Calculations on amorphous Si$_{0.63}$Mg$_{0.21}$B$_{0.16}$O$_{0.56}$N$_{0.77}$ with r²SCAN+rVV10 (remark: a learned potential made the glass) yield an average bond length of 1.770 Å and a formation energy relative to the pure elements of -1.785 eV/atom.